First-principles data

Task: estimate the r2SCAN meta-GGA result for strontium metavanadate (SrV2O6) (C2/m).
Answer: conventional cell volume 234.4 Å³, number of formula units Z 2 and volume per atom 13.02 Å³

Q: What does DFT (PBE) give for Mg6 O8 Si1 (P63mc)?
A: The unit cell volume is 445.0 Å³, the number of formula units Z is 2 and the volume per atom is 14.83 Å³.

Q: What does DFT (PBEsol) give for Cd1 Mg2 Pb1 S1 Se2 Te1 (P1)?
A: The unit-cell volume (Z = 1) is 230.3 Å³ and the volume per atom is 28.78 Å³.

Q: What does EAM (force field) give for Co1 Fe2 Pd1 (Pmma) (remark: doubtful: it relaxed to a cell whose proportions differ from the given one's by over 8%)?
A: The cell volume (Z = 4) is 195.4 Å³.

Task: estimate the DFT (PBE) result for Sb2 Sn1 Te4 (R-3m).
Answer: unit cell volume (hexagonal axes) 711.9 Å³, number of formula units Z 3 and volume per atom 33.90 Å³

Q: What does r2SCAN+SOC give for Ag1 Y3 Zn2 (P4/mmm)?
A: The unit cell volume (6 atoms) is 137.9 Å³.

Task: estimate the DFT (PBEsol) result for Heusler Co2ZnGe.
Answer: conventional cell volume 181.8 Å³ and number of formula units Z 4

Task: estimate the DFT (PBEsol) result for HgMnSSe (P3m1) (remark: not the ground state).
Answer: unit cell volume (4 atoms) 99.80 Å³ and volume per atom 24.95 Å³

Task: estimate the MS2 result for zirconium silicon sulfide (ZrSiS) (P4/nmm).
Answer: volume of the conventional unit cell (Z = 2) 101.6 Å³ and volume per atom 16.94 Å³

Task: estimate the DFT (PBEsol) result for wurtzite zinc(II) selenide.
Answer: unit-cell volume (4 atoms) 89.82 Å³

Q: What does r2SCAN meta-GGA give for EuY2S3 (P-3m1)?
A: The unit cell volume is 133.6 Å³ and the number of atoms in the cell is 6.

Task: estimate the DFT (PBEsol) result for Ag1 Ba1 Bi1 Ca1 (F-43m).
Answer: unit-cell volume (Z = 4) 498.1 Å³ and volume per atom 31.13 Å³

Q: What does DFT (PBE) give for Al1 Fe1 La2 O6 (P4/mmm)?
A: The volume of the unit cell (10 atoms) is 112.9 Å³.

Task: estimate the DFT (PBEsol) result for Hg2 Mg3 S4 Te1 (Imm2).
Answer: cell volume 507.5 Å³ and number of formula units Z 2

Q: What does r2SCAN+D3(BJ) give for bismuth telluride chloride (BiTeCl) (P63mc)?
A: The volume of the unit cell (6 atoms) is 198.5 Å³ and the volume per atom is 33.08 Å³.

Task: estimate the PET-OMat-S (machine-learned potential) result for Pd1 Si3 Ti2 V2 (Pm).
Answer: conventional cell volume 117.6 Å³ and number of formula units Z 1